DFT results

| formula | symmetry | method | result |
|---|---|---|---|
| SnY₃LaSb₃ | Pm3̄m, No. 221 | r2SCAN meta-GGA | cell volume V (Z = 1) 251.6 Å³ |
| CdPt₂La₂H₅ | P4/mbm, No. 127 | r2SCAN+D4 | cell volume V (Z = 2) 285.4 Å³ |
| Pt6AgAu | P4/mmm | DFT-LDA | unit cell volume (8 atoms) 121.1 Å³ |
| NiAs-type MnAs | - | r2SCANh | unit cell volume 73.44 Å³; number of atoms in the cell 4 |
| AlGaScY₂N₅ | Cm, No. 8 | PET-OMAD-S (machine-learned potential) | volume of the unit cell 234.0 Å³; number of atoms in the cell 20 |
| Mg₃CaSi₄O₁₂ | P2/c, No. 13 | r2SCAN meta-GGA | volume of the conventional unit cell 434.8 Å³; number of formula units Z 2 |
| Ag16Ga15AlSe24S8 | P1 | HSE06 hybrid DFT | volume of the conventional unit cell 1549 Å³; number of formula units Z 1; volume per atom 24.21 Å³ |
| MoVP₂ | Pmc2₁, No. 26 | DFT (PBEsol) | unit cell volume (Z = 2) 108.3 Å³; volume per atom 13.54 Å³ |
| BSi2As | I-42d | PET-MAD-S 1.6+D3(BJ) (machine-learned potential) | unit cell volume (16 atoms) 256.1 Å³; volume per atom 16.01 Å³ |
| SnCu₂S₃ | Cm, No. 8 | SevenNet-l3i5 (machine-learned potential) | cell volume V 495.5 Å³; number of atoms in the cell 24 |
| Mg₂NH | R3̄m, No. 166 | r2SCAN meta-GGA | unit cell volume (hexagonal axes) 154.3 Å³; number of formula units Z 3 |
| SnGeSe₂ | P2₁/m, No. 11 | r2SCAN+rVV10 | volume of the conventional unit cell 204.1 Å³; number of formula units Z 2; volume per atom 25.51 Å³ |
| ordered ZnSe₀.₂₅Te₀.₇₅ | P4/mmm, No. 123 | HSE06 hybrid DFT | unit cell volume (8 atoms) 180.8 Å³; volume per atom 22.60 Å³ |
| WHfNa₂O₆ | R3̄, No. 148 | HSE06 hybrid DFT | unit cell volume (hexagonal axes) 359.8 Å³; number of atoms in the cell 30; volume per atom 11.99 Å³ |
| Sr2SiO4 | P21/m | rigid-ion Morse (force field) | volume of the unit cell (14 atoms) 219.7 Å³; volume per atom 15.70 Å³ |
| Ti4Zr4Bi3Sb | Amm2 | r2SCAN meta-GGA | conventional cell volume (24 atoms) 527.3 Å³ |
| TiMoAlC | P-3m1 | PET-MAD-S 1.6 (machine-learned potential) | unit-cell volume (8 atoms) 108.7 Å³ |
| ordered Sn₀.₂₅Si₀.₇₅ | C2/m, No. 12 | GFN1-xTB (tight binding) | cell volume 383.5 Å³; number of atoms in the cell 16 |
| ZrNbSi2 | Immm | PET-OMat-S (machine-learned potential) | volume of the unit cell (8 atoms) 136.7 Å³ |
| Sn₄C₃Ge | I4̄2m, No. 121 | vdW-DF-cx | conventional cell volume (Z = 2) 308.9 Å³ |
| Ni₄PtFe₂Mn | Amm2, No. 38 | HSE06 hybrid DFT | cell volume 199.1 Å³; number of atoms in the cell 16 |
| BeAgBO₃ | P2₁, No. 4 | r2SCAN+rVV10 | volume of the unit cell (Z = 2) 124.1 Å³; volume per atom 10.34 Å³ |
| YAu4 | I4/mmm | vdW-DF-cx | unit cell volume (10 atoms) 199.7 Å³ |
| CuZn(OH)3Cl | P21/m | r2SCAN+U+rVV10 | volume of the conventional unit cell 195.3 Å³; number of atoms in the cell 18; volume per atom 10.85 Å³ |
| C15 Os₂U | - | r2SCAN meta-GGA | unit cell volume (24 atoms) 425.8 Å³ |
| Be₄HgS₅ | I4̄m2, No. 119 | DFT (PBEsol) | unit cell volume (20 atoms) 320.0 Å³ |
| Pb4MnSn11Te16 | Cm | r2SCAN+rVV10 | unit cell volume 2053 Å³; number of formula units Z 2 |
| TiGaAuS₄ | P6₃mc, No. 186 | r2SCAN+rVV10 | volume of the unit cell (Z = 2) 280.8 Å³ |
| CdB2GeO6 | R-3 | MACE-MPA-0 (machine-learned potential) | cell volume (hexagonal axes) 301.6 Å³; number of formula units Z 3 |
| TlAsF6 | R-3m | MS0 | cell volume V (hexagonal axes) 378.5 Å³; number of atoms in the cell 24 |
| In₂Ni₄Au₃ | C2/m, No. 12 | r2SCAN meta-GGA | conventional cell volume 266.7 Å³; number of atoms in the cell 18; volume per atom 14.82 Å³ |
| γ-CuTi-type AgZr | - | r2SCAN+rVV10 | volume of the conventional unit cell 79.00 Å³; number of formula units Z 2; volume per atom 19.75 Å³ |